crystal	space group	system	functional	lattice contribution to the thermal conductivity along a within one grain of size 100 nm [W m-1 K-1]	b-axis lattice thermal conductivity of a single 100 nm grain [W m-1 K-1]	κ_L ∥ c (within one 100 nm grain) [W m-1 K-1]
AgAlGeS4	I-4	temp. 600 K	r²SCAN	0.80	0.80	0.92